First-principles data

compound; symmetry; functional; result
Nb1 Sb1 V1 Zr1; I4/mmm; HSE06 hybrid DFT; "volume of the unit cell 296.0 Å³; number of formula units Z 4"
Ge1 Si7; P-43m; SevenNet-l3i5 (machine-learned potential); "volume of the unit cell 166.4 Å³; number of formula units Z 1"
SrNiRuAs2; I-4m2; r2SCAN meta-GGA; "volume of the unit cell 192.6 Å³; number of atoms in the cell 10"
Nb1 Pt1 Si1; Imma; MACE-MPA-0 (machine-learned potential); volume of the unit cell (12 atoms) 178.6 Å³
Mg2 O6 Sb1 Sc1; R3; LAK; "volume of the unit cell (hexagonal axes) 332.4 Å³; number of atoms in the cell 30"
Ti10Ge3As3; P-62m; r2SCAN meta-GGA; "volume of the unit cell 254.4 Å³; number of atoms in the cell 16; volume per atom 15.90 Å³"
C15 TiCo2; -; DFT-LDA; "volume of the unit cell 274.4 Å³; number of formula units Z 8"
ZrRuIrSi2; I-4m2; LAK; "volume of the unit cell 157.5 Å³; number of formula units Z 2"
zinc-blende ZnSe; F-43m; PBEsol+D3(BJ); "volume of the unit cell 174.0 Å³; number of atoms in the cell 8"
Ga1 Pr8 Y1; P4/mmm; r2SCAN meta-GGA; volume of the unit cell (Z = 1) 344.4 Å³
As1 S1 Sn2; R-3m; r2SCAN meta-GGA; "volume of the unit cell (hexagonal axes) 286.4 Å³; number of formula units Z 3"
Pd1 Sm1 Zn1; P-62m; DFT (PBEsol); "volume of the unit cell 179.4 Å³; number of formula units Z 3"
Ti4MnPd; P4/mmm; r2SCAN meta-GGA; "volume of the unit cell (6 atoms) 93.84 Å³; volume per atom 15.64 Å³"
K5AuO2Se; P4/mmm; HSE03+SOC; "volume of the unit cell (9 atoms) 257.4 Å³; volume per atom 28.60 Å³"
TiTcCoSn; F-43m; DFT (PBEsol); "volume of the unit cell 231.7 Å³; number of formula units Z 4"
As1 Li2 S1 Se3 Tl1; Cm; SCAN0; "volume of the unit cell 393.9 Å³; number of formula units Z 2"
C34H20F4O2; P-1; r2SCAN+rVV10; "volume of the unit cell 577.2 Å³; number of atoms in the cell 60"
Hf1 O8 Zr3; P2/m; r2SCAN+D3(BJ); "volume of the unit cell 152.5 Å³; number of formula units Z 1; volume per atom 12.71 Å³"
F6 Fe1 H1 Hg1; P1; r2SCAN+U; "volume of the unit cell 113.4 Å³; number of atoms in the cell 9; volume per atom 12.60 Å³"
L12 NiPd3; -; r2SCAN meta-GGA; "volume of the unit cell 56.00 Å³; number of atoms in the cell 4; volume per atom 14.00 Å³"
phosphorus(III) fluoride; Ama2; HSE06+D3; "volume of the unit cell 292.3 Å³; number of formula units Z 4"
cubic titanium(IV) carbide; -; r2SCAN meta-GGA; "volume of the unit cell 81.04 Å³; number of atoms in the cell 8; volume per atom 10.13 Å³"
La5AgZn2; Ibam; r2SCAN meta-GGA; "volume of the unit cell 964.8 Å³; number of formula units Z 4"
Al7 As4 Sb3; R3m; r2SCAN meta-GGA; "volume of the unit cell (hexagonal axes, Z = 3) 1076 Å³; volume per atom 25.62 Å³"